Calculated properties

TlErP2Se6 (P21) was studied in r2SCAN+rVV10, where its phonon entropy Sph(50 K) equals 69 J/(mol K), its phonon entropy Sph(100 K) equals 163 J/(mol K), its phonon entropy Sph(200 K) equals 295 J/(mol K), its phonon entropy Sph(298 K) equals 384 J/(mol K), its phonon entropy Sph(600 K) equals 550 J/(mol K) and its phonon entropy Sph(1000 K) equals 676 J/(mol K). Ba7Cr(BO3)6 (P-1) was studied in r2SCAN+U, where its phonon entropy Sph(50 K) equals 80 J/(mol K), its phonon entropy Sph(100 K) equals 227 J/(mol K), its phonon entropy Sph(200 K) equals 486 J/(mol K), its phonon entropy Sph(298 K) equals 688 J/(mol K), its phonon entropy Sph(600 K) equals 1130 J/(mol K) and its phonon entropy Sph(1000 K) equals 1504 J/(mol K). Within r²SCAN, PrP5 (P21/m) is found to have a phonon entropy Sph(50 K) of 13.8 J/(mol K), a phonon entropy Sph(100 K) of 45.0 J/(mol K), a phonon entropy Sph(200 K) of 105.6 J/(mol K), a phonon entropy Sph(298 K) of 153.0 J/(mol K), a phonon entropy Sph(600 K) of 249.0 J/(mol K) and a phonon entropy Sph(1000 K) of 323.4 J/(mol K). Within r2SCAN+rVV10, C6H3Li2N3O7 (P21) is found to have a phonon entropy Sph(50 K) of 32 J/(mol K), a phonon entropy Sph(100 K) of 88 J/(mol K), a phonon entropy Sph(200 K) of 191 J/(mol K), a phonon entropy Sph(298 K) of 281 J/(mol K), a phonon entropy Sph(600 K) of 504 J/(mol K) and a phonon entropy Sph(1000 K) of 718 J/(mol K). Cu4FeGe2S7 (C2) was studied in r²SCAN, where its phonon entropy Sph(50 K) equals 45 J/(mol K), its phonon entropy Sph(100 K) equals 136 J/(mol K), its phonon entropy Sph(200 K) equals 298 J/(mol K), its phonon entropy Sph(298 K) equals 417 J/(mol K), its phonon entropy Sph(600 K) equals 648 J/(mol K) and its phonon entropy Sph(1000 K) equals 823 J/(mol K). Within r²SCAN, CaPdF4 (I4/mcm) is found to have a phonon entropy Sph(50 K) of 9.0 J/(mol K), a phonon entropy Sph(100 K) of 37.2 J/(mol K), a phonon entropy Sph(200 K) of 97.2 J/(mol K), a phonon entropy Sph(298 K) of 144.6 J/(mol K), a phonon entropy Sph(600 K) of 240.6 J/(mol K) and a phonon entropy Sph(1000 K) of 315.0 J/(mol K). Within r²SCAN, ordered Ge0.5Si0.5O2 (P3121) is found to have a phonon entropy Sph(50 K) of 3.6 J/(mol K), a phonon entropy Sph(100 K) of 12.3 J/(mol K), a phonon entropy Sph(200 K) of 31.5 J/(mol K), a phonon entropy Sph(298 K) of 48.6 J/(mol K), a phonon entropy Sph(600 K) of 88.2 J/(mol K) and a phonon entropy Sph(1000 K) of 123.0 J/(mol K). Ta3Sb(PO4)6 (R3) was studied in r²SCAN, where its phonon entropy Sph(50 K) equals 58 J/(mol K), its phonon entropy Sph(100 K) equals 170 J/(mol K), its phonon entropy Sph(200 K) equals 398 J/(mol K), its phonon entropy Sph(298 K) equals 595 J/(mol K), its phonon entropy Sph(600 K) equals 1047 J/(mol K) and its phonon entropy Sph(1000 K) equals 1438 J/(mol K). InSnVF6 (P1) was studied in r2SCAN+U+rVV10, where its phonon entropy Sph(50 K) equals 43.2 J/(mol K), its phonon entropy Sph(100 K) equals 104.4 J/(mol K), its phonon entropy Sph(200 K) equals 206.1 J/(mol K), its phonon entropy Sph(298 K) equals 279.9 J/(mol K), its phonon entropy Sph(600 K) equals 425.7 J/(mol K) and its phonon entropy Sph(1000 K) equals 538.2 J/(mol K). Nb7B4C4 (Immm) was studied in r²SCAN, where its phonon entropy Sph(50 K) equals 6 J/(mol K), its phonon entropy Sph(100 K) equals 44 J/(mol K), its phonon entropy Sph(200 K) equals 142 J/(mol K), its phonon entropy Sph(298 K) equals 234 J/(mol K), its phonon entropy Sph(600 K) equals 448 J/(mol K) and its phonon entropy Sph(1000 K) equals 628 J/(mol K). Within r2SCAN+rVV10, K6O2IBr (P4/mmm) is found to have a phonon entropy Sph(50 K) of 82 J/(mol K), a phonon entropy Sph(100 K) of 188 J/(mol K), a phonon entropy Sph(200 K) of 332 J/(mol K), a phonon entropy Sph(298 K) of 425 J/(mol K), a phonon entropy Sph(600 K) of 596 J/(mol K) and a phonon entropy Sph(1000 K) of 722 J/(mol K). τ7-Fe2Al3Si3 was studied in r²SCAN, where its phonon entropy Sph(50 K) equals 6.4 J/(mol K), its phonon entropy Sph(100 K) equals 33.6 J/(mol K), its phonon entropy Sph(200 K) equals 106.4 J/(mol K), its phonon entropy Sph(298 K) equals 168.8 J/(mol K), its phonon entropy Sph(600 K) equals 296.0 J/(mol K) and its phonon entropy Sph(1000 K) equals 395.2 J/(mol K).